Calculated properties

formula	space group	system	method	remark	result
V₅W₇	C2/m, no. 12	-	DFT-r2SCAN	-	average QTAIM atomic volume of V 10.9 Å3; average QTAIM atomic volume of W 17.5 Å3
LaAuZn	Pnma, no. 62	-	DFT-r2SCAN	-	Zn 3d electron count per atom (filled states) 9.9; EF-referenced center of mass of the occupied Zn 3d partial DOS -7.44 eV
RbHoMgBr6	P-31c	-	DFT-HSE06	4f levels left out	calculated minimum direct band gap 5.69 eV
MnGeSe₃	R-3, no. 148	T = 300 K	r²SCAN+rVV10	metallic, and in good metals electrons carry most of the heat; the lattice part leaves out scattering by electrons, so may be too high	κph ∥ a 5.0 W/(m·K); lattice thermal conductivity along [010] 5.0 W/(m·K); lattice thermal conductivity along the c axis 1.0 W/(m·K)